Simulation summary

According to r2SCAN+rVV10 shifted to the HSE06 gap, LaHBr2 in No. 194 has a direct optical absorption onset E_onset at 1 μm⁻¹ of 4.97 eV, a calculated onset energy in excess of the band gap Eg of 0.07 eV, a direct optical absorption onset E_onset at 10 μm⁻¹ of 5.17 eV, an α at 589 nm (direct transitions only) of 0.00 per μm and a theoretical maximum power conversion efficiency of a 0.5 μm thick solar cell from direct absorption of 0.0 %.
At the r2SCAN+rVV10 shifted to the HSE06 gap level, C4H4N2O3 in No. 14 shows a direct optical absorption onset E_onset at 1 μm⁻¹ of 5.49 eV, a calculated onset energy in excess of the band gap Eg of 0.06 eV, a direct optical absorption onset E_onset at 10 μm⁻¹ of 6.35 eV, an α at 589 nm (direct transitions only) of 0.00 per μm and a theoretical maximum power conversion efficiency of a 0.5 μm thick solar cell from direct absorption of 0.0 %.
According to r2SCAN shifted to the HSE06 gap, Li2Mg3H8 in Cmce has a direct optical absorption onset E_onset at 1 μm⁻¹ of 5.02 eV, a calculated onset energy in excess of the band gap Eg of 0.80 eV, a direct optical absorption onset E_onset at 10 μm⁻¹ of 5.86 eV, an α at 589 nm (direct transitions only) of 0.00 per μm and a theoretical maximum power conversion efficiency of a 0.5 μm thick solar cell from direct absorption of 0.0 %.
At the r2SCAN shifted to the HSE06 gap level, CuInSiS4 in I-4 shows a direct optical absorption onset E_onset at 1 μm⁻¹ of 2.83 eV, a calculated onset energy in excess of the band gap Eg of 0.11 eV, a direct optical absorption onset E_onset at 10 μm⁻¹ of 3.30 eV, an α at 589 nm (direct transitions only) of 0.00 per μm and a theoretical maximum power conversion efficiency of a 0.5 μm thick solar cell from direct absorption of 6.2 %.
According to r2SCAN+U+rVV10 shifted to the HSE06 gap, Pb2MnSnCl8 in No. 10 has a direct optical absorption onset E_onset at 1 μm⁻¹ of 4.00 eV, a calculated onset energy in excess of the band gap Eg of 0.32 eV, a direct optical absorption onset E_onset at 10 μm⁻¹ of 4.11 eV, an α at 589 nm (direct transitions only) of 0.00 per μm and a theoretical maximum power conversion efficiency of a 0.5 μm thick solar cell from direct absorption of 0.0 %.
According to r2SCAN+rVV10 shifted to the HSE06 gap, NaTlPb2Cl6 in No. 146 has a direct optical absorption onset E_onset at 1 μm⁻¹ of 4.32 eV, a calculated onset energy in excess of the band gap Eg of 0.15 eV, a direct optical absorption onset E_onset at 10 μm⁻¹ of 4.48 eV, an α at 589 nm (direct transitions only) of 0.00 per μm and a theoretical maximum power conversion efficiency of a 0.5 μm thick solar cell from direct absorption of 0.0 %.
At the r2SCAN+rVV10 shifted to the HSE06 gap level, C12H14Cl4CuF2N2 in P21/c shows a direct optical absorption onset E_onset at 1 μm⁻¹ of 3.27 eV, a calculated onset energy in excess of the band gap Eg of 0.50 eV, a direct optical absorption onset E_onset at 10 μm⁻¹ of 3.27 eV, an α at 589 nm (direct transitions only) of 0.00 per μm and a theoretical maximum power conversion efficiency of a 0.5 μm thick solar cell from direct absorption of 2.0 %.
According to r2SCAN shifted to the HSE06 gap, Na4TlF5 in C2/m has a direct optical absorption onset E_onset at 1 μm⁻¹ of 3.98 eV, a calculated onset energy in excess of the band gap Eg of 0.00 eV, a direct optical absorption onset E_onset at 10 μm⁻¹ of 3.98 eV, an α at 589 nm (direct transitions only) of 0.00 per μm and a theoretical maximum power conversion efficiency of a 0.5 μm thick solar cell from direct absorption of 0.0 %.
At the r2SCAN shifted to the HSE06 gap level, SrMg3GeN4 in No. 88 shows a direct optical absorption onset E_onset at 1 μm⁻¹ of 3.56 eV, a calculated onset energy in excess of the band gap Eg of 0.14 eV, a direct optical absorption onset E_onset at 10 μm⁻¹ of 4.44 eV, an α at 589 nm (direct transitions only) of 0.00 per μm and a theoretical maximum power conversion efficiency of a 0.5 μm thick solar cell from direct absorption of 1.0 %.
At the r2SCAN shifted to the HSE06 gap level, Li4Pt3O8 in No. 166 shows a direct optical absorption onset E_onset at 1 μm⁻¹ of 3.54 eV, a calculated onset energy in excess of the band gap Eg of 0.38 eV, a direct optical absorption onset E_onset at 10 μm⁻¹ of 4.44 eV, an α at 589 nm (direct transitions only) of 0.00 per μm and a theoretical maximum power conversion efficiency of a 0.5 μm thick solar cell from direct absorption of 1.4 %.
At the r2SCAN shifted to the HSE06 gap level, Cs3(HPO4)(H2PO4) in No. 8 shows a direct optical absorption onset E_onset at 1 μm⁻¹ of 7.75 eV, a calculated onset energy in excess of the band gap Eg of 1.19 eV, a direct optical absorption onset E_onset at 10 μm⁻¹ of 8.34 eV, an α at 589 nm (direct transitions only) of 0.00 per μm and a theoretical maximum power conversion efficiency of a 0.5 μm thick solar cell from direct absorption of 0.0 %.
At the r2SCAN shifted to the HSE06 gap level, Cs2Zn(N3)4 in No. 29 shows a direct optical absorption onset E_onset at 1 μm⁻¹ of 5.33 eV, a calculated onset energy in excess of the band gap Eg of 0.02 eV, a direct optical absorption onset E_onset at 10 μm⁻¹ of 5.53 eV, an α at 589 nm (direct transitions only) of 0.00 per μm and a theoretical maximum power conversion efficiency of a 0.5 μm thick solar cell from direct absorption of 0.0 %.
At the r2SCAN shifted to the HSE06 gap level, BaCu2(PO4)2 in P-1 shows a direct optical absorption onset E_onset at 1 μm⁻¹ of 4.00 eV, a calculated onset energy in excess of the band gap Eg of 0.03 eV, a direct optical absorption onset E_onset at 10 μm⁻¹ of 4.35 eV, an α at 589 nm (direct transitions only) of 0.00 per μm and a theoretical maximum power conversion efficiency of a 0.5 μm thick solar cell from direct absorption of 0.0 %.
According to r2SCAN+rVV10 shifted to the HSE06 gap, C20H14N2 in No. 2 has a direct optical absorption onset E_onset at 1 μm⁻¹ of 3.72 eV, a calculated onset energy in excess of the band gap Eg of 0.01 eV, a direct optical absorption onset E_onset at 10 μm⁻¹ of 3.83 eV, an α at 589 nm (direct transitions only) of 0.00 per μm and a theoretical maximum power conversion efficiency of a 0.5 μm thick solar cell from direct absorption of 0.4 %.
At the r2SCAN shifted to the HSE06 gap level, BaPd(PO4)2 in No. 148 shows a direct optical absorption onset E_onset at 1 μm⁻¹ of 3.33 eV, a calculated onset energy in excess of the band gap Eg of 0.05 eV, a direct optical absorption onset E_onset at 10 μm⁻¹ of 3.37 eV, an α at 589 nm (direct transitions only) of 0.00 per μm and a theoretical maximum power conversion efficiency of a 0.5 μm thick solar cell from direct absorption of 2.1 %.
At the r2SCAN+U shifted to the HSE06 gap level, Cr2TiO5 in C2/c shows a direct optical absorption onset E_onset at 1 μm⁻¹ of 3.38 eV, a calculated onset energy in excess of the band gap Eg of 0.17 eV, a direct optical absorption onset E_onset at 10 μm⁻¹ of 3.54 eV, an α at 589 nm (direct transitions only) of 0.00 per μm and a theoretical maximum power conversion efficiency of a 0.5 μm thick solar cell from direct absorption of 1.9 %.